With DFT (r2SCAN), we obtain for orthorhombic CrNb$_5$ [Cmmm] an E$_{hull}$ of 90 meV per atom, a cohesive energy E$_c$ of 5.85 eV atom⁻¹, a DOS(E$_F$) of 1.08 per eV per atom, a bare Sommerfeld coefficient of 15.30 mJ/(mol K²) and a theoretical density of 8.29 g/cm³.

Calculations on tetragonal AuIr$_4$Sc$_5$ [P4/mmm] with DFT (r2SCAN) yield an E$_{hull}$ of 0.0 meV per atom, a cohesive energy E$_c$ of 6.28 eV atom⁻¹, a DOS(E$_F$) of 0.28 per eV per atom, a bare Sommerfeld coefficient of 6.6 mJ/(mol K²), a theoretical density of 11.54 g/cm³ and a ΔE$_f$ with SOC of -1.065 eV atom⁻¹.